PET-MAD-S 1.6+D3(BJ) (machine-learned potential) gives Ga3InS2Te2 [P3m1] (+1.12% shear deformation between [1-100] and [11-20]) a lowest optical-branch frequency at the BZ center (negative for an imaginary mode) of 20.88 1/cm.
PET-MAD-S 1.6 (machine-learned potential) predicts that GeMg2Se4 [Fd-3m] (at a pressure of 3 GPa) (remark: without LO-TO splitting) has a highest phonon wavenumber at q = 0 (without LO–TO splitting) of 341 1/cm.
HSE06 gives A15 PdTi3 (remark: without LO-TO splitting) a highest phonon wavenumber at q = 0 (without LO–TO splitting) of 285 1/cm.
r2SCAN predicts that recoil-free γ-ray resonance absorption by ruthenium-99 in Pt5Rh4Ru [P4/mmm] has an isomer shift at Ru nuclei with respect to a metallic Ru absorber of -0.26 mm/s, a quadrupole coupling eQV_zz at the Ru site of -0.06 mm/s, a ruthenium electric field gradient (V_zz) of -0.77 ×10²¹ V/m² and an EFG asymmetry (Ru) of 0.00.
r2SCAN gives Ge(111) with a NbB overlayer a specific interfacial energy of 1.26 J/m².
rVV10 predicts that N3Cl [Cmc21] has an E_form of 0.7 eV/atom.
PBEsol predicts that AlGa2In2Sb5 [C2221] has a cell volume per atom of 31 Å³/atom.
r2SCAN gives AlMg8Pd2 [C2/m] a palladium electric field gradient (V_zz) of -1.20 ×10²¹ V/m², an EFG asymmetry (Pd) of 0.33, a magnitude of e²qQ/h at the Pd site of 19.1 MHz, a highest zero-field quadrupole resonance frequency of the Pd nuclei of 5.61 MHz, an aluminum electric field gradient (V_zz) of 0.97 ×10²¹ V/m² and an EFG asymmetry (Al) of 0.00.
r2SCAN predicts that NaSmP2S6 [P21/c] has a mean Bader effective charge Q_B of Na of 0.89 e, a mean Bader effective charge Q_B of Sm of 2.00 e, a mean Bader effective charge Q_B of P of 1.40 e and a mean Bader effective charge Q_B of S of -0.95 e.
r2SCAN+rVV10 predicts that a-Hf-Ti-O (cation ratio Hf:Ti = 52:48) (remark: a learned potential made the glass) has a high-frequency dielectric constant ε_∞ of 5.00 and an ε(0) of 26.3.
r2SCAN+rVV10 predicts that ClGdTe [P4/nmm] has an occupied Te 5p band center relative to the valence band maximum of -1.92 eV, a n(Cl 3p) per atom summed over filled states of 5.4 and an occupied Cl 3p band center relative to the valence band maximum of -4.70 eV.
r2SCAN gives a neutral Sr vacancy (site 2 of 3) in OSn2Sr6 [P21/c] (calculated in a cell of 36 atoms) (remark: doubtful) a total spin magnetic moment of the cell of 0.000 μB.
optB86b-vdW predicts that MnZnSe2 [P-4m2] (remark: not the ground state) has a lowest optical-branch frequency at the BZ center (negative for an imaginary mode) of 85.58 1/cm.
r2SCAN+rVV10 gives ordered YTe0.8S0.2 [I4/mmm] a width of the energy range where the principal components of Re ε differ in sign of 0.57 eV and an interband ε_2 averaged over 800–2500 nm of 14.
r2SCAN gives Sc4Ru3Sn [R-3m] a modulus of rigidity (G) of 50.6 GPa, an E-modulus of 135 GPa, a Poisson's ratio σ of 0.33, a theoretical density of 7.09 g/cm³, a bulk modulus of 132 GPa and a Ranganathan–Ostoja-Starzewski anisotropy index of 0.38.
r2SCAN predicts that AgCrS4Zr [Cm] has a B_0 of 53 GPa.
LDA predicts that LaOs2Zn2C [P4/mmm] has an E_form of -0.2 eV/atom.
r2SCAN+U gives F9Mn2Tl3Zn [P-3m1] an ab-plane hole mass of 15 mₑ.
PET-OMAD-S+D3(BJ) (machine-learned potential) gives BiS2SbTe [P2/m] (remark: doubtful: the cell and its end members may not have kept one structure) a mixing energy relative to Bi2S2Te and Sb2S2Te in the R-3m structure of -1.407 meV atom⁻¹.
r2SCAN predicts that NbP [I41md] has a mean CLTE (100 K) of 2.1 ×10⁻⁶ K⁻¹, a mean CLTE (200 K) of 4.6 ×10⁻⁶ K⁻¹, a mean CLTE (300 K) of 5.5 ×10⁻⁶ K⁻¹, a mean CLTE (400 K) of 5.9 ×10⁻⁶ K⁻¹, a mean CLTE (500 K) of 6.1 ×10⁻⁶ K⁻¹ and a mean CLTE (700 K) of 6.3 ×10⁻⁶ K⁻¹.
r2SCAN gives Bi2F12K5 [C2/m] a mean atoms-in-molecules (AIM) basin volume for K of 20.2 Å^3, a mean atoms-in-molecules (AIM) basin volume for Bi of 14.7 Å^3 and a mean atoms-in-molecules (AIM) basin volume for F of 16.2 Å^3.
PET-OMat-S (machine-learned potential) predicts that Ba2CaSrTe4 [P2/m] has a B_0 of 30 GPa.
r2SCAN predicts that PSTm [Pnma] (remark: 4f levels left out) has a calculated direct band gap of 0.23 eV.
r2SCAN with HSE06 band edges predicts that a C dopant on an O site in B-O5Ta2 (8f site, fractional coordinates 0.11, 0.45, 0.97) has a number of unpaired electrons in the +4 charge state of 0.00, a number of unpaired electrons in the +2 charge state of 0.00, a number of unpaired electrons in the +1 charge state of 1, a number of unpaired electrons in the 0 charge state of 0.00 and a number of unpaired electrons in the -2 charge state of 0.00.